compound & symmetry & case & theory & remark & result \\
\hline
WOCl4 & I4 & holes & HSE06+SOC & The holes are so heavy that they may hop rather than move in bands, which the calculation assumes & S at carrier concentration 1e+18 cm⁻³ and T = 600 K 844 μV K⁻¹; S at carrier concentration 1e+19 cm⁻³ and T = 600 K 646 μV K⁻¹; S at carrier concentration 1e+20 cm⁻³ and T = 600 K 447 μV K⁻¹; S at carrier concentration 1e+21 cm⁻³ and T = 600 K 248 μV K⁻¹ \\
La$_{2}$Ti$_{2}$O$_{5}$Se$_{2}$ & C2/m & hole transport & HSE06+SOC & - & S at carrier concentration 1e+18 cm⁻³ and T = 600 K 532 μV K⁻¹; S at carrier concentration 1e+19 cm⁻³ and T = 600 K 334 μV K⁻¹; S at carrier concentration 1e+20 cm⁻³ and T = 600 K 141 μV K⁻¹; S at carrier concentration 1e+21 cm⁻³ and T = 600 K 57 μV K⁻¹ \\
Mg3AsN & P4/mbm & holes & r2SCAN+SOC & - & S at carrier concentration 1e+18 cm⁻³ and T = 600 K 566 μV K⁻¹; S at carrier concentration 1e+19 cm⁻³ and T = 600 K 370 μV K⁻¹; S at carrier concentration 1e+20 cm⁻³ and T = 600 K 192 μV K⁻¹; S at carrier concentration 1e+21 cm⁻³ and T = 600 K 85 μV K⁻¹ \\
LiGaW$_{2}$O$_{8}$ & P2/c & mobile electrons & r2SCAN+SOC & The electrons are so heavy that they may hop rather than move in bands, which the calculation assumes & S at carrier concentration 1e+18 cm⁻³ and T = 600 K -778 μV K⁻¹; S at carrier concentration 1e+19 cm⁻³ and T = 600 K -580 μV K⁻¹; S at carrier concentration 1e+20 cm⁻³ and T = 600 K -382 μV K⁻¹; S at carrier concentration 1e+21 cm⁻³ and T = 600 K -186 μV K⁻¹ \\
CaRu$_{2}$P$_{2}$ & I4/mmm & mobile electrons & HSE06+SOC & - & S at carrier concentration 1e+18 cm⁻³ and T = 600 K -2 μV K⁻¹; S at carrier concentration 1e+19 cm⁻³ and T = 600 K -2 μV K⁻¹; S at carrier concentration 1e+20 cm⁻³ and T = 600 K -2 μV K⁻¹; S at carrier concentration 1e+21 cm⁻³ and T = 600 K -2 μV K⁻¹ \\
chalcopyrite silver gallium diselenide & - & hole transport & r2SCAN+SOC & The undoped crystal's own electrons and holes change the coefficient by 10 μV/K or more up to 10¹⁸ per cm³ at 900 K, and the second set's often at heavier doping and lower temperature too. Those values hang on the gap, and on giving electrons and holes the same relaxation time. r2SCAN usually makes a gap too narrow. HSE06 gives these bands a gap of 1.37 eV & S at carrier concentration 1e+18 cm⁻³ and T = 600 K 609 μV K⁻¹; S at carrier concentration 1e+19 cm⁻³ and T = 600 K 415 μV K⁻¹; S at carrier concentration 1e+20 cm⁻³ and T = 600 K 240 μV K⁻¹; S at carrier concentration 1e+21 cm⁻³ and T = 600 K 115 μV K⁻¹ \\
orthorhombic dysprosium orthoaluminate & - & hole transport & r2SCAN+SOC & - & S at carrier concentration 1e+18 cm⁻³ and T = 600 K 789 μV K⁻¹; S at carrier concentration 1e+19 cm⁻³ and T = 600 K 590 μV K⁻¹; S at carrier concentration 1e+20 cm⁻³ and T = 600 K 394 μV K⁻¹; S at carrier concentration 1e+21 cm⁻³ and T = 600 K 212 μV K⁻¹ \\
low cristobalite (silicon dioxide) & - & mobile electrons & HSE06+SOC & - & S at carrier concentration 1e+18 cm⁻³ and T = 600 K -502 μV K⁻¹; S at carrier concentration 1e+19 cm⁻³ and T = 600 K -306 μV K⁻¹; S at carrier concentration 1e+20 cm⁻³ and T = 600 K -130 μV K⁻¹ \\
PbSO3 & P21/m & holes & r2SCAN+SOC & - & S at carrier concentration 1e+18 cm⁻³ and T = 600 K 687 μV K⁻¹; S at carrier concentration 1e+19 cm⁻³ and T = 600 K 489 μV K⁻¹; S at carrier concentration 1e+20 cm⁻³ and T = 600 K 292 μV K⁻¹; S at carrier concentration 1e+21 cm⁻³ and T = 600 K 113 μV K⁻¹ \\
yttrium orthoscandate & P6$_{3}$/mmc & hole transport & HSE06+SOC & - & S at carrier concentration 1e+18 cm⁻³ and T = 600 K 751 μV K⁻¹; S at carrier concentration 1e+19 cm⁻³ and T = 600 K 554 μV K⁻¹; S at carrier concentration 1e+20 cm⁻³ and T = 600 K 359 μV K⁻¹; S at carrier concentration 1e+21 cm⁻³ and T = 600 K 189 μV K⁻¹ \\
Cu$_{2}$GaAlSe$_{4}$ & I-4 & hole transport & HSE06+SOC & - & S at carrier concentration 1e+18 cm⁻³ and T = 600 K 624 μV K⁻¹; S at carrier concentration 1e+19 cm⁻³ and T = 600 K 428 μV K⁻¹; S at carrier concentration 1e+20 cm⁻³ and T = 600 K 247 μV K⁻¹; S at carrier concentration 1e+21 cm⁻³ and T = 600 K 115 μV K⁻¹ \\
TeSe$_{3}$O$_{9}$ & Cc & mobile electrons & r2SCAN+SOC & - & S at carrier concentration 1e+18 cm⁻³ and T = 600 K -694 μV K⁻¹; S at carrier concentration 1e+19 cm⁻³ and T = 600 K -496 μV K⁻¹; S at carrier concentration 1e+20 cm⁻³ and T = 600 K -298 μV K⁻¹; S at carrier concentration 1e+21 cm⁻³ and T = 600 K -104 μV K⁻¹ \\